PBE run on LiGaGe (P63mc) finished: density = 4.67 g cm⁻³, energy above the convex hull of competing phases = 9 meV per atom, cohesive energy Ec = 2.93 eV per atom, N(EF) = 0.08 per eV per atom [measured: density = 4.84 g/cm³ (hexagonal, from lattice constants)]
r2SCAN run on Ca3Ni9Zn4Al2 (#65) finished: density = 6.04 g cm⁻³, cohesive energy Ec = 3.73 eV per atom, N(EF) = 0.509 per eV per atom